Simulation summary

K₃SrIn₃I₈ [R-3m, No. 166]
functional: r2SCAN+rVV10
energy above hull: 45 meV/atom
cohesive energy: 2.85 eV/atom
density: 3.86 g/cm³
formation energy with spin-orbit coupling: -1.217 eV/atom

In₂Ge₂O₇ (110) [C2/m] with a Ti₂AlC (0001) [P6₃/mmc] overlayer
functional: r2SCAN+rVV10
remark: this method failed a lab check: work of separation
work of separation: 4.26 J/m²

chalcopyrite CuAlS2 [I-42d]
functional: r2SCAN meta-GGA
lowest optical phonon at the zone centre (negative if imaginary): 82.29 cm⁻¹
mean electronic relative permittivity: 5.999
long-wavelength refractive index (mean over directions): 2.449
birefringence (extraordinary less ordinary index): -0.022
lab value: refractive index 2.4 (chalcopyrite)

PuSi₃ [Pm-3m, No. 221]
functional: HSE06 hybrid DFT
remark: not the ground state
magnetic moment: 1.2 μB per atom

monolayer PdSe₂ in contact with RhTe₂
functional: r2SCAN+rVV10
unrelaxed work of separation: 0.330 J/m²
spacing: 3.087 Å
work function of the contact: 5.184 eV

CaAuGaAl [C2/m, No. 12]
functional: r2SCAN meta-GGA
calculated band gap with spin-orbit coupling: 0.00 eV

Pt₅Zn₂Ge [Pbam, No. 55]
functional: HSE06 hybrid DFT
calculated band gap with spin-orbit coupling: 0.00 eV

Lu2Co2P2N [C2/m]
functional: r2SCAN meta-GGA
energy of the cheapest swap of two unlike atoms: 4.39 eV

rhombohedral LAO [R-3c, No. 167], electron transport
functional: r2SCAN with spin–orbit coupling
Seebeck coefficient at 600 K (doping 1e+18 per cm³): -605 μV/K
Seebeck coefficient at 600 K (doping 1e+19 per cm³): -408 μV/K
Seebeck coefficient at 600 K (doping 1e+20 per cm³): -217 μV/K
Seebeck coefficient at 600 K (doping 1e+21 per cm³): -70 μV/K

PrZr₆Sb₇O₂₄ [P1, No. 1]
functional: r2SCAN meta-GGA
density: 5.57 g/cm³
energy above competing phases: 110 meV/atom

AgAl₄ [I4/mmm, No. 139]
functional: mBEEF
remark: doubtful
density of states within about 0.2 eV of the Fermi level: 0.314 states/eV per atom

C₂H₈I₃NSn [Pna2₁, No. 33]
functional: r2SCAN+rVV10
energy above hull: 51 meV/atom
cohesive energy: 3.45 eV/atom
density: 3.57 g/cm³
formation energy with spin-orbit coupling: -0.334 eV/atom